r2SCAN+rVV10 gives PbCN2 [Pnma] a cell volume V of 248.3 Å³ and a number of atoms in the cell of 16. PBE+U predicts that Na2CaNiF7 [No. 46] has a unit cell volume (Z = 4) of 655.6 Å³ and a volume per atom of 14.90 Å³. DFT (PBEsol) predicts that W2RuNi2Si4 [No. 156] has a unit cell volume of 131.2 Å³ and a number of atoms in the cell of 9. DFT (r2SCAN) gives MnIrGe [No. 194] a unit cell volume of 88.02 Å³ and a number of formula units Z of 2. B3LYP+SOC predicts that ordered CdS0.5Se0.5 [No. 122] has a volume of the conventional unit cell of 454.1 Å³ and a number of atoms in the cell of 16. DFT (r2SCAN) predicts that HfTi2C3 [No. 139] has a unit cell volume of 132.1 Å³ and a number of atoms in the cell of 12. DFT (r2SCAN) gives AuTeI [P21/c] a unit cell volume of 421.2 Å³ and a number of atoms in the cell of 12. MACE-MPA-0 (machine-learned potential) gives CdZn3O4 [Pm] a cell volume of 107.6 Å³ and a number of atoms in the cell of 8. DFT (PBEsol) gives VNbN2 [P-3m1] a volume of the conventional unit cell of 38.24 Å³ and a number of formula units Z of 1. DFT (PBEsol) gives MgHgO2 [P3m1] a unit cell volume of 57.59 Å³ and a number of formula units Z of 1. DFT (r2SCAN) gives KHClI [No. 6] a cell volume V (Z = 1) of 148.4 Å³ and a volume per atom of 37.10 Å³. r2SCAN+rVV10 gives KInBr3 [No. 147] a unit cell volume (20 atoms) of 666.8 Å³ and a volume per atom of 33.34 Å³. PET-OMAD-S (machine-learned potential) gives Ba2CaB2Se5S [No. 1] a conventional cell volume (Z = 1) of 285.8 Å³. DFT (r2SCAN) predicts that MoTiC2 [R-3m] has a unit cell volume (hexagonal axes) of 122.5 Å³, a number of atoms in the cell of 12 and a volume per atom of 10.21 Å³. DFT (r2SCAN) gives tetragonal zinc diphosphide a unit-cell volume (24 atoms) of 471.8 Å³ and a volume per atom of 19.66 Å³. GFN1-xTB (tight binding) gives Ga2Al2As3Bi [No. 6] a volume of the unit cell of 211.1 Å³, a number of atoms in the cell of 8 and a volume per atom of 26.39 Å³. DFT (PBEsol) gives MnCoPtNi [No. 47] a unit cell volume (Z = 1) of 47.70 Å³. SG4 gives YSc2Rh3Ni3In3 [No. 44] a cell volume of 387.6 Å³ and a number of atoms in the cell of 24. DFT (r2SCAN) gives Cd4TeSe2S [No. 6] a conventional cell volume (8 atoms) of 235.8 Å³. r2SCAN+rVV10 predicts that Ba4BiAs2 [No. 122] has a unit cell volume (28 atoms) of 1044 Å³ and a volume per atom of 37.30 Å³. AM05 predicts that NaH [Fm-3m] has a volume of the conventional unit cell (8 atoms) of 113.7 Å³. DFT (PBEsol) gives TiAgCo2 [No. 123] a cell volume of 50.51 Å³, a number of atoms in the cell of 4 and a volume per atom of 12.63 Å³. DFT (PBEsol) predicts that Ru4IrNi [No. 156] has a unit-cell volume (Z = 1) of 78.34 Å³. DFT (r2SCAN) gives barium manganese trioxide (BaMnO3) [No. 186] a unit cell volume of 137.4 Å³, a number of atoms in the cell of 10 and a volume per atom of 13.74 Å³.